Formula; Space group; System; Functional; Remark; Result
LiNbO3-type ZnGeO3; -; Zr_Zn defect, on 1 of 8 sublattice sites; vdW-DF-C09; doubtful: the result may owe much to the strain of another method's geometry; "calculated widest gap near the Fermi level 1.896 eV; calculated gap between filled and empty levels 1.896 eV"
Ca-La-Ir compound CaLa3Ir; C2; -; DFT (r2SCAN); -; "mean Bader basin volume (Ca) 19.3 Å³; mean Bader basin volume (La) 38.9 Å³; mean Bader basin volume (Ir) 38.8 Å³"
strontium iron rhodium oxide (Sr3FeRhO7); I4mm; (103) surface, outermost layer O, subsurface Sr; DFT (r2SCAN); -; work function 3.67 eV
Ba3ZnP2O; P4/mmm; -; DFT-PBEsol; -; "hole mass (harmonic mean over directions) 0.298 m_e; shear modulus (Hill average) 10.78 GPa; Young's modulus (Hill average) 29.63 GPa; elastic constant C11 58.75 GPa; elastic constant C12 23.53 GPa"